{"formula": "Nb5Mo3", "sg": "P4/mmm", "xc": "r2SCAN+SOC", "unit-cell volume (8 atoms) [Å³]": 136.1}
{"formula": "tungsten trioxide", "sg": "Pbcn", "xc": "DFT (PBEsol)", "unit-cell volume [Å³]": 437.8, "number of formula units Z": 8}
{"formula": "PtNiSi", "sg": "F-43m", "xc": "DFT (PBEsol)", "unit-cell volume [Å³]": 170.5, "number of formula units Z": 4}
{"formula": "PtCd", "sg": "P4/mmm", "xc": "r2SCAN meta-GGA", "unit-cell volume [Å³]": 34.02, "number of formula units Z": 1, "volume per atom [Å³]": 17.01}
{"formula": "YGaSi", "sg": "I41md", "xc": "r2SCAN meta-GGA", "unit-cell volume [Å³]": 236.0, "number of formula units Z": 4}
{"formula": "Y2NiB4O10", "sg": "P21/c", "xc": "r2SCAN+U", "unit-cell volume (Z = 2) [Å³]": 306.3}
{"formula": "Fe3Co", "sg": "Cmmm", "xc": "DFT (PBE)", "unit-cell volume (8 atoms) [Å³]": 92.22, "volume per atom [Å³]": 11.53}
{"formula": "In6SiS", "sg": "P-6m2", "xc": "DFT (PBEsol)", "unit-cell volume [Å³]": 237.0, "number of atoms in the cell": 8}
{"formula": "PdTe5", "sg": "P2/m", "xc": "r2SCAN+rVV10", "unit-cell volume [Å³]": 171.9, "number of formula units Z": 1}
{"formula": "V5CN4", "sg": "R-3m", "xc": "GFN1-xTB (tight binding)", "unit-cell volume (hexagonal axes, Z = 3) [Å³]": 252.0}
{"formula": "Y3HfCu2", "sg": "P4/mmm", "xc": "HSE06 hybrid DFT", "unit-cell volume (6 atoms) [Å³]": 139.4}
{"formula": "CsRbNiH6", "sg": "P3m1", "xc": "r2SCAN+rVV10", "unit-cell volume (9 atoms) [Å³]": 139.5}
{"formula": "Ta2Cr3Ge", "sg": "R-3m", "xc": "r2SCAN meta-GGA", "unit-cell volume (hexagonal axes, Z = 3) [Å³]": 250.4}
{"formula": "aluminum monoxycarbide", "sg": "I-42d", "xc": "DFT-LDA", "unit-cell volume (16 atoms) [Å³]": 173.6}
{"formula": "CsHoMgCl6", "sg": "P312", "xc": "r2SCAN+rVV10", "unit-cell volume (9 atoms) [Å³]": 294.6, "volume per atom [Å³]": 32.73}
{"formula": "gold", "sg": "Im-3m", "xc": "r2SCAN+rVV10", "unit-cell volume [Å³]": 34.89, "number of atoms in the cell": 2}
{"formula": "A15 Nb3Si", "sg": "Pm-3n", "xc": "DFT (PBEsol)", "unit-cell volume [Å³]": 129.6, "number of formula units Z": 2}
{"formula": "platinum trifluoride", "sg": "P321", "xc": "DFT (PBEsol)", "unit-cell volume [Å³]": 188.4, "number of atoms in the cell": 12}
{"formula": "MoCoSiGe", "sg": "Pmm2", "xc": "DFT (PBE)", "unit-cell volume (12 atoms) [Å³]": 159.4}
{"formula": "LaPtSiGe", "sg": "Amm2", "xc": "HSE06 hybrid DFT", "unit-cell volume [Å³]": 323.4, "number of formula units Z": 4}
{"formula": "CuNbOCl4", "sg": "C2", "xc": "r2SCAN+rVV10", "unit-cell volume [Å³]": 322.6, "number of formula units Z": 2, "volume per atom [Å³]": 23.04}
{"formula": "Mg7S2Se3Te2", "sg": "R3m", "xc": "vdW-DF-cx", "unit-cell volume (hexagonal axes, Z = 3) [Å³]": 1143, "volume per atom [Å³]": 27.20}
{"formula": "SbNO", "sg": "P32", "xc": "DFT (PBEsol)", "unit-cell volume [Å³]": 149.6, "number of formula units Z": 3, "volume per atom [Å³]": 16.62}
{"formula": "SrRh2Sn2", "sg": "I4/mmm", "xc": "PET-OMAD-S (machine-learned potential)", "unit-cell volume [Å³]": 220.3, "number of atoms in the cell": 10}